First-principles data

FrAlTe2 (space group C2/c) by r2SCAN+rVV10 → energy above hull 0.0 meV/atom, density 5.10 g/cm³, formation energy with spin-orbit coupling -0.968 eV/atom
CsNaPdSb2 (space group Cmcm) by r2SCAN+rVV10 → energy above hull 6 meV/atom, cohesive energy 2.95 eV/atom, density 5.35 g/cm³, formation energy with spin-orbit coupling -0.560 eV/atom